Ba2MnV2O8(OH) (P2_1/m, monoclinic) by r²SCAN+U shifted to the HSE06 gap -> refractive index at long wavelengths 1.98, electronic permittivity 3.91, refractive index at 589 nm 2.03, birefringence at long wavelengths 0.089, birefringence at 589 nm 0.092, onset of direct absorption at 1 per μm 3.01 eV
Fe6AlSn (P4/mmm, tetragonal) by GGA-PBEsol -> formation energy -0.07 eV/atom
Cu2ZnO4 (I4_1/amd, tetragonal), conduction-band electrons by HSE06+SOC -> Seebeck coefficient at 300 K (doping 1e+18 per cm³) -683 μV/K, Seebeck coefficient at 300 K (doping 1e+19 per cm³) -485 μV/K, Seebeck coefficient at 300 K (doping 1e+20 per cm³) -287 μV/K, Seebeck coefficient at 300 K (doping 1e+21 per cm³) -97 μV/K
Nb2Co12P7 (P-6, hexagonal) by r²SCAN -> bulk modulus 241 GPa
Ti4CuC3 (P6_3/mmc, hexagonal) by r²SCAN -> field gradient Vzz (Cu) -2.60 ×10²¹ V/m², field gradient's asymmetry (Cu) 0.00, quadrupole coupling size (Cu) 13.8 MHz, highest NQR line (Cu) 6.92 MHz
HfO2 (Pca21), Mg on Hf's site next to Zr on Hf's site by PBE0 (remark: the host may rearrange around Mg_Hf(0)) -> binding energy (positive if they attract) (Mg_Hf(0) + Zr_Hf(0) → Mg_Hf–Zr_Hf(0)) 0.53 eV
cubic BP (110)/cubic CdSe (110) heterojunction by r²SCAN+rVV10 with HSE06 band edges -> valence offset (film less substrate) 0.53 eV, conduction offset (film less substrate) 1.09 eV
film of cubic CoSi (100) on D022 NbGa3 (001) by r²SCAN+rVV10 -> work of separation 2.96 J/m², shortest distance across 2.26 Å, contact potential 0.24 eV
LiCdSb (F-43m, cubic) by r²SCAN -> density 5.36 g/cm³, energy above competing phases -47 meV/atom, cohesive energy 2.21 eV/atom
Ti2ZnO (Cmcm, orthorhombic) by r²SCAN -> quadrupole coupling size (O) 0.931 MHz, highest NQR line (O) 0.265 MHz
ScZr2Fe (Immm, orthorhombic) by r²SCAN -> log moment slope with log volume 3.20, hydrostatic bulk modulus 89.8 GPa
FrLiCdTe2 (I-4m2) by r²SCAN+rVV10 -> distance to the next valence band 0.00 eV
kieserite-type ZnSeO4·H2O by HSE -> theoretical band gap 5.10 eV
Tl2PaPuS4 (P2/m, monoclinic) by r²SCAN+rVV10 -> sizes of spin moments (with spin-orbit coupling, Pa) 0.92 μB, sizes of spin moments (with spin-orbit coupling, Pu) 4.73 μB
ordered Bi2Se1.5S1.5 (Pmc2_1, orthorhombic), self-trapped electron polaron by r²SCAN+rVV10 (remark: no self-trapped carrier was found) -> trapping energy 0.00 eV
Ca2Rh5AgB2 (P4/mbm, tetragonal) by r²SCAN -> wavelength (dip in reflectance) 670 nm, reflectance (dip in reflectance) 53 %
Fe3AlB4 (Pmmm) by r²SCAN -> volume 8.5 Å³/atom
CdIn8 (I4/mmm) by r²SCAN -> formation energy 0.01 eV/atom
BiSeCl (P2_1/m, monoclinic) by DD-r²SCANH -> theoretical smallest direct gap 2.422 eV
CuMgInF6 (P4_2nm, tetragonal) by r²SCAN -> bulk over shear modulus 3.68, longitudinal sound speed 4.99 km/s, transverse sound speed 2.23 km/s, mean sound speed 2.51 km/s, Debye temperature 321 K, minimum lattice thermal conductivity 0.97 W/(m K)
wurtzite MgSe (P6_3mc, hexagonal), under biaxial strain of -3% in the (10-10) plane by LDA -> theoretical band gap 2.35 eV; vs observed: unstrained MgSe (zinc blende, F-43m): band gap 4.05 eV (300 K)
Ti4ON4 (I4/m, tetragonal), (110) surface by r²SCAN -> surface energy 1.64 J/m2
In3(BF4)2 (R-3m, rhombohedral) by r²SCAN -> field gradient Vzz (B) 0.00 ×10²¹ V/m²
Rb5TlC2O6F2 (Pm, monoclinic) by r²SCAN -> lowest optical phonon at the zone centre (negative if imaginary) -57.49 cm⁻¹, mean electronic relative permittivity 2.546, long-wavelength refractive index (mean over directions) 1.596